Computed values

CrV(PO4)2 [P1] | r2SCAN+U | mean atoms-in-molecules (AIM) charge on Cr 1.99 e | mean atoms-in-molecules (AIM) charge on V 2.06 e | mean atoms-in-molecules (AIM) charge on P 3.90 e | mean atoms-in-molecules (AIM) charge on O -1.48 e
TiWFe4 [F-43m] | DFT-r2SCAN | mean atoms-in-molecules (AIM) charge on Ti 1.42 e | mean atoms-in-molecules (AIM) charge on W -0.15 e | mean atoms-in-molecules (AIM) charge on Fe -0.32 e